Sn3Ge8Pb [P3m1] was studied in DFT-r2SCAN, where its unit-cell volume equals 327.2 Å³, its number of formula units Z equals 1 and its volume per atom equals 27.27 Å³.
In2Ag4CaSr5 [C2/m] was studied in DFT-r2SCAN, where its unit cell volume equals 721.0 Å³ and its number of formula units Z equals 2.